Simulation summary

When substitutional Hf on the Sc site (Hf<sub>Sc</sub>) (next to 5 Br and 1 Co) in rhombohedral Sc<sub>7</sub>CoBr<sub>12</sub> (R-3, #148) (14.3% Hf doping) is calculated with B3LYP, the calculated width of the largest electronic gap close to E<sub>F</sub> is 1.821 eV, the calculated gap between the highest occupied and lowest unoccupied levels is 1.699 eV, the net μ<sub>spin</sub> per cell is 1 μB and the largest local magnetic moment (spin contribution) is 0.632 μB. We ran PBEsol on the tetragonal SrCuNiP<sub>2</sub> (100) surface (I-4m2, #119) (d<sub>slab</sub> = 12.0 Å) and found that its vacuum work function is 3.50 eV. When a random solid solution of Mn<sub>0.75</sub>Ni<sub>0.25</sub>TiO<sub>3</sub> (R-3, #148) is calculated with r2SCAN+U, the alloy mixing energy E<sub>mix</sub> is 4.4 meV per atom, the regular-solution interaction parameter is 0.117 eV per shared site, the ρ<sub>calc</sub> is 4.71 g/cc and the excess volume relative to Vegard's law is 0.0 %. When orthorhombic Hf<sub>3</sub>NiRh<sub>2</sub>Ga<sub>2</sub>Al (Amm2, #38) is calculated with r2SCAN, the Re(ε) at 633 nm is 8.0 and the dielectric loss factor ε″ at 633 nm wavelength is 22. When electrons in the conduction band of MgZn2-type HfAl<sub>2</sub> is calculated with r2SCAN + SOC (remark: The undoped crystal's own electrons and holes change the coefficient by 10 μV/K or more up to 10²¹ per cm³ at 300 K, up to 10²¹ at 600 K and up to 10²¹ at 900 K, and the second set's often at heavier doping and lower temperature too. Those values hang on the overlap, and on giving electrons and holes the same relaxation time. HSE06 gives these bands no gap), the Seebeck coefficient (1e+18 cm⁻³ doping, 900 K) is -8 uV/K, the Seebeck coefficient (1e+20 cm⁻³ doping, 900 K) is -11 uV/K and the Seebeck coefficient (1e+21 cm⁻³ doping, 900 K) is -33 uV/K. We ran r2SCAN on hexagonal Ti<sub>4</sub>AuSiN<sub>2</sub> (P-6m2, #187) and found that its density of states at the Fermi energy including spin-orbit interaction is 0.39 per eV per atom. We ran r2SCAN on monoclinic BaRh<sub>4</sub>S<sub>8</sub> (C2/m, #12) and found that its energy above the convex hull is 0.0 meV per atom, its cohesive energy per atom is 4.55 eV per atom and its ρ<sub>calc</sub> is 5.63 g/cc. When CaPbO3 (Pnma) is calculated with r2SCAN, the nearest-neighbour Pb–O distance is 2.17 Å and the nearest-neighbour Ca–O distance is 2.33 Å.